Computed values

## Cu3Pd5 (space group I4/mmm)
DFT-PBE results
unit cell volume (Z = 2): 226.9 Å³

## Y3GaCu4O8 (space group C2/m)
DFT-PBEsol results
unit cell volume (32 atoms): 448.8 Å³
volume per atom: 14.03 Å³